Simulation summary

At the G0W0 from HSE06 level, tetragonal ordered AgHg0.5Zn0.5F2 (I-42m, no. 121) shows a least direct gap by G0W0 from HSE06 of 4.15 eV and an excess of the least direct gap over the band gap by G0W0 from HSE06 of 0.38 eV.